First-principles data

Sc₂Zr₃Zn₂ in R3m, No. 160 / r2SCAN / Sc-3d N(E_F) per eV per Sc atom 0.41 / Zr-4d N(E_F) per eV per Zr atom 0.32 / Zn-3d N(E_F) per eV per Zn atom 0.007
V2GaC in P63/mmc, at 300 K / r2SCAN (remark: metallic, and in good metals electrons carry most of the heat; the lattice part leaves out scattering by electrons, so may be too high) / κ_el at 300 K from the Wiedemann–Franz relation 34 W/(m·K) / κ_L along a 26 W/(m·K) / κ_ph ∥ b 26 W/(m·K) / κ_lat (c axis) 14 W/(m·K)
BaHfN₂(001) [P4/nmm] with a NbN(100) [Fm3̄m] overlayer / r2SCAN+rVV10 (remark: this method failed a lab check: work of separation) / ideal work of separation 0.68 J m-2
CsLiTcBr₆ in P312, No. 149 / r2SCAN+rVV10 / E(VB) − E(VB−1) in the spin channel of the valence-band maximum 0.05 eV
Ga₂TeSe, two-dimensional crystal / HSEsol (remark: doubtful) / electron affinity 3.6 eV
amorphous GaSiWInOx (Ga:Si:W:In = 42:30:20:8) / r2SCAN+rVV10 (remark: a learned potential made the glass; the cells have voids; this method failed its lab check; its conductivities tend to be low) / k_AF (T = 100 K) 0.328 W/(m·K) / k_AF (T = 150 K) 0.419 W/(m·K) / k_AF (T = 200 K) 0.477 W/(m·K) / k_AF (T = 250 K) 0.518 W/(m·K) / k_AF (T = 400 K) 0.589 W/(m·K) / k_AF (T = 500 K) 0.614 W/(m·K)
Sr₂Ir₃AgSn₄ in P4̄m2, No. 115 / r2SCAN / density of states at the Fermi energy including spin-orbit interaction 0.58 per eV per atom
CaMgP2O7 in P-1, interstitial Mg / r2SCAN with HSE06 band edges (remark: further charges may be stable) / zero-phonon energy for hole capture at a centre of charge 0 4.92 eV / Franck–Condon relaxation energy on hole trapping by the 0 charge state 3.15 eV / peak emission energy E_em for hole capture at charge 0 (if radiative) 1.76 eV / emission FWHM at 300 K for hole capture in charge state 0 1.10 eV
Ti₂CoN in Cmcm, No. 63 / r2SCAN / calculated VBM–CBM gap 0.0 eV
Ba₄Nb₂TeO₁₂ in R3m, No. 160 / r2SCAN / bulk modulus B_0 109 GPa
WRuCoCu in Pmmm / LDA / calculated VBM–CBM gap 0.0 eV
potassium germyl in Pnma, No. 62 / r2SCAN / distance to the convex hull 0.0 meV/atom / cohesive energy of the solid 2.53 eV atom⁻¹ / mass per unit volume 2.28 g/cm3
Cs₂CuZnCl₆ in I4/mmm, No. 139 / r2SCAN+U+rVV10 / number of electrons in occupied 3p states per Cl atom 5.7 / normalized first moment of the occupied Cl 3p projected density of states about the VBM -1.58 eV
Cs2Ag2ThS4 in C2/m / r2SCAN+rVV10 / distance to the convex hull 0.0 meV/atom / cohesive energy of the solid 4.35 eV atom⁻¹ / mass per unit volume 5.62 g/cm3 / formation enthalpy with spin-orbit coupling -1.401 eV atom⁻¹
Ba2Pd2Sn in Fdd2 / r2SCAN / plasma energy ħω_p 0.66 eV / square root of the mean-square Fermi velocity 2.89 ×10⁵ m/s / ρ_0 × λ 369 ×10⁻¹⁶ Ω m² / smallest principal plasma frequency 0.53 eV / maximum Drude plasma frequency 0.84 eV / resistivity–mean free path product along the best axis 263 ×10⁻¹⁶ Ω m²
MgAuZn2 in I4/mmm / mBEEF (remark: doubtful: it includes the strain energy of another functional's geometry) / formation energy -0.3 eV atom⁻¹
FeAu₂CrS₄ in P3̄m1, No. 164 / r2SCAN / cell volume per atom 18 Å³/atom
YScIr in Pnma / r2SCAN / mean atoms-in-molecules (AIM) charge on Y 1.59 e / mean atoms-in-molecules (AIM) charge on Sc 1.42 e / mean atoms-in-molecules (AIM) charge on Ir -3.00 e
CsPaI6 in R-3m / r2SCAN+rVV10 / density of states effective mass for electrons 29 m₀ / N_c at 300 K 3.8e+21 per cm³ / energy difference between the first and second conduction bands 0.15 eV / hole effective mass 0.89 m₀ / m_h* (DOS) 0.93 m₀ / effective density of states for holes at T = 300 K 2.3e+19 per cm³
Cu₄AuPO₄ in I4̄, No. 82 / r2SCAN+rVV10 / calculated VBM–CBM gap 0.6 eV
La₂FeRu₂ in Immm, No. 71 / HSE06 / calculated VBM–CBM gap 0.0 eV
Sc₅Mg₄Ag in P4/mmm, No. 123 / r2SCAN / volume-normalized absorption cross section of a small nanosphere in water (400–700 nm) 25 μm²/μm³ / volume-normalized absorption cross section of a small nanosphere in water (700–1350 nm) 7.6 μm²/μm³
Rh2(SO4)3 in R-3, neutral O vacancy, site 18f at 0.1 0.53 0.37, O-rich / r2SCAN / formation energy before geometry optimization 3.32 eV / ΔM_net 0.0 μB
CaAu4ZnAl2 in R-3m / r2SCAN / density of states at the Fermi energy including spin-orbit interaction 0.31 per eV per atom